Task: estimate the LDA result for rhombohedral B$_{13}$P$_{2}$ [#166].
Answer: average DOS within approximately ±0.4 eV of the Fermi level 0.207 states/eV per atom

Task: estimate the r2SCAN result for trigonal cesium hexafluorostannate(IV) (Cs$_{2}$SnF$_{6}$) [#164].
Answer: main Raman peak position 556 cm-1, percent area of the most intense Raman band 58, scattering efficiency of the strongest Raman-active phonon 44 ×10⁻⁹ per cm per sr, combined scattering efficiency of all Raman-active modes 76 ×10⁻⁹ per cm per sr and mean ε$_{∞}$ 2.20

Task: estimate the r2SCAN+rVV10 result for Sr(10$\bar{1}$1) grown on Mg$_{3}$P$_{2}$(110).
Answer: minimum interfacial distance 2.90 Å and interface dipole potential -1.14 eV

Q: What does r2SCAN+rVV10 shifted to the HSE06 gap give for orthorhombic Ba$_{4}$TeSe$_{2}$S [#74]?
A: The computed absorption edge offset above E$_{g}$ is 0.29 eV, the absorption threshold for vertical transitions at α = 10 μm⁻¹ is 3.10 eV, the optical absorption coefficient for vertical transitions at a wavelength of 589 nm is 0.00 per μm and the theoretical maximum power conversion efficiency of a 0.5 μm thick solar cell from direct absorption is 7.0 %.

Q: What does r2SCAN give for YRu4As12 [Im-3]?
A: The nearest-neighbour bond length d(Ru–As) is 2.45 Å and the nearest-neighbour bond length d(Y–As) is 3.23 Å.

Q: What does LDA give for tetragonal V$_{4}$Fe$_{3}$Co$_{3}$Al$_{2}$ [#139]?
A: The average DOS within approximately ±0.4 eV of the Fermi level is 1.161 states/eV per atom, the DOS spin polarization near E$_{F}$ is 15.96 % and the maximum site-projected spin moment is 1.155 μ_B.

Q: What does r2SCAN give for Y7Pt2S2 [Imm2]?
A: The formation enthalpy is -1.31 eV atom⁻¹.

Task: estimate the HSE06 result for tetragonal ordered W$_{0.375}$Mo$_{0.625}$ [#123] (remark: doubtful).
Answer: average DOS within approximately ±0.2 eV of the Fermi level 0.394 states/eV per atom

Task: estimate the r2SCAN result for tetragonal NdBi$_{2}$O$_{4}$Br [#123].
Answer: Nd root mean square displacement (1D RMSD) at 0 K 0.032 Å, Bi root mean square displacement (1D RMSD) at 0 K 0.030 Å, O root mean square displacement (1D RMSD) at 0 K 0.056 Å and Br root mean square displacement (1D RMSD) at 0 K 0.053 Å

Q: What does r2SCAN+rVV10 give for monoclinic K$_{2}$PbThTe$_{4}$ [#10]?
A: The V$_{zz}$ at the Pb nucleus is 7.34 ×10²¹ V/m², the asymmetry parameter η of the Pb EFG tensor is 0.02, the V$_{zz}$ at the Th nucleus is -13.0 ×10²¹ V/m², the asymmetry parameter η of the Th EFG tensor is 0.58, the magnitude of C$_{Q}$(Th) is 977 MHz and the position of the highest-frequency peak in the thorium NQR spectrum is 277 MHz.

Task: estimate the r2SCAN+U result for tetragonal Li$_{2}$CeYF$_{8}$ [#82].
Answer: VBM offset between the two spin channels 4.55 eV and opposite-spin conduction band edge above the CBM 0.87 eV

Task: estimate the r2SCAN+rVV10 with HSE06 band edges result for Fm-3m Rh(111) on Fm-3m K2PtCl6(111) (remark: this method failed a lab check: a barrier's change between two metals on one substrate).
Answer: Schottky barrier Φ$_{n}$ 0.34 eV and Schottky barrier Φ$_{p}$ 2.59 eV

Task: estimate the r2SCAN result for monoclinic HfNb$_{2}$TiC$_{4}$ [#10].
Answer: average DOS within approximately ±0.2 eV of the Fermi level 0.305 states/eV per atom

Task: estimate the r2SCAN result for orthorhombic MnPS [#31].
Answer: modulus of rigidity (G) 40.2 GPa, Young modulus 99.0 GPa, Poisson ratio (ν) 0.23, mass density 3.75 g cm⁻³, bulk modulus B 60.2 GPa and universal anisotropy 0.28

Task: estimate the r2SCAN result for orthorhombic RbTiCdAs$_{2}$ [#59].
Answer: mass density 4.78 g cm⁻³, energy above the lowest-energy combination of other phases 84 meV per atom and cohesive energy E$_{c}$ 3.11 eV atom⁻¹

Q: What does r2SCAN give for La2PdSi2 [C2/m]?
A: The formation enthalpy is -0.92 eV atom⁻¹.